## AgZn2InTe4 (I-42m)
r²SCAN+rVV10 results
volume of the unit cell (Z = 2): 492.0 Å³
volume per atom: 30.75 Å³

## Ba3Ga2Al2O9 (C2)
r2SCAN results
volume of the unit cell: 543.0 Å³
number of formula units Z: 2

## Bi2HgSe2Cl4 (C2/m)
r2SCAN results
volume of the unit cell (Z = 2): 493.6 Å³
volume per atom: 27.42 Å³

## La2Cu2Ga (P4/mbm)
SevenNet-l3i5 (machine-learned potential) results
volume of the unit cell (10 atoms): 230.0 Å³

## GeTe2 (Pbcn)
SG4 results
remark: doubtful: it relaxed to a cell whose proportions differ from the given one's by over 8%
volume of the unit cell: 323.2 Å³
number of formula units Z: 4

## Ga7C (P21/c)
r2SCAN results
volume of the unit cell (64 atoms): 1204 Å³
volume per atom: 18.82 Å³

## orthorhombic MgSiN2
PBEsol results
volume of the unit cell (16 atoms): 170.5 Å³

## GaAl4As2Sb3 (Cm)
PBEsol results
volume of the unit cell: 527.7 Å³
number of atoms in the cell: 20
volume per atom: 26.38 Å³

## LiMgIn2 (F-43m)
revPBE results
volume of the unit cell (16 atoms): 386.6 Å³
volume per atom: 24.16 Å³

## PdUSe3 (Pnma)
r2SCAN results
volume of the unit cell (20 atoms): 453.4 Å³
volume per atom: 22.67 Å³

## matlockite-type BaFI (P4/nmm)
LDA results
volume of the unit cell: 160.9 Å³
number of formula units Z: 2

## NaCl-type BaSe
r²SCAN+rVV10 results
volume of the unit cell (8 atoms): 288.6 Å³

## TiAl2Cu2 (R-3m)
PBEsol results
volume of the unit cell (hexagonal axes, 15 atoms): 209.1 Å³

## YAgSeS (P3m1)
r2SCAN results
volume of the unit cell: 297.5 Å³
number of formula units Z: 3

## zinc-blende GaN (F-43m)
Stillinger-Weber (force field) results
volume of the unit cell (8 atoms): 91.87 Å³
volume per atom: 11.48 Å³

## SrCrF4 (I4/mcm)
r²SCAN+U results
volume of the unit cell: 351.8 Å³
number of atoms in the cell: 24

## TiAs (Fm-3m)
MACE-MPA-0 (machine-learned potential) results
volume of the unit cell (8 atoms): 135.5 Å³
volume per atom: 16.93 Å³

## WO3 (P4/nmm)
N12-SX results
volume of the unit cell (Z = 2): 110.9 Å³

## CsCl-type ZrIr
r²SCAN+D3 results
volume of the unit cell (2 atoms): 35.24 Å³
volume per atom: 17.62 Å³

## half-Heusler HfCoBi (F-43m)
LDA results
volume of the unit cell (Z = 4): 220.8 Å³

## Be7SiN6 (P-3m1)
r2SCAN results
volume of the unit cell (Z = 2): 204.4 Å³
volume per atom: 7.300 Å³

## TiNbN2 (P-6m2)
PBEsol results
volume of the unit cell (4 atoms): 40.39 Å³

## PbTe (P63/mmc)
r²SCAN-L results
volume of the unit cell: 142.5 Å³
number of formula units Z: 2

## Li4MgTiGa2 (P-4m2)
PBEsol results
volume of the unit cell (Z = 1): 127.0 Å³